Calculated properties

r2SCAN run on intermetallic Sc₃Zn₁₁ [Immm, no. 71] finished: stiffness coefficient c11 = 163 GPa, stiffness coefficient c12 = 78.5 GPa, stiffness coefficient c13 = 48.9 GPa, stiffness coefficient c22 = 102 GPa, stiffness coefficient c23 = 87.8 GPa, stiffness coefficient c33 = 137 GPa
SevenNet-0 (machine-learned potential) run on CaGeO₆Se [P312, no. 149] finished: Voigt–Reuss–Hill shear modulus = 55.17 GPa, isotropic Young's modulus in the Voigt–Reuss–Hill (VRH) scheme = 141.6 GPa, elastic stiffness constant C11 = 258.0 GPa, elastic stiffness constant C12 = 109.4 GPa, elastic stiffness constant C13 = 52.22 GPa, elastic stiffness constant C33 = 125.3 GPa
r2SCAN run on intermetallic TiMnIrGa [I-4m2, no. 119] finished: principal component of the electric field gradient at the titanium site = -0.39 ×10²¹ V/m², Ti quadrupolar asymmetry parameter ηQ = 0.96, Ti NQCC (absolute value) = 2.35 MHz, maximum titanium nuclear quadrupole resonance (NQR) frequency = 0.454 MHz, Mn quadrupolar asymmetry parameter ηQ = 0.00
PBEsol run on AuO₄Sb [C2/c, no. 15] (remark: doubtful) finished: average electron effective mass = 0.86 m_e